Compound	Symmetry	Theory	Elastic tensor component C46 [GPa]
C10H10Cl4MnN2	C2/c, No. 15	r2SCAN+rVV10	-1.3